{"compound": "ZrRuC (zirconium ruthenium carbide)", "space_group": "P-62m, #189", "method": "r²SCAN", "atomic volume [Å³ per atom]": 12.6}
{"compound": "Ni2CuAl3 intermetallic", "space_group": "P3m1, #156", "method": "HSE06", "atomic volume [Å³ per atom]": 13.0}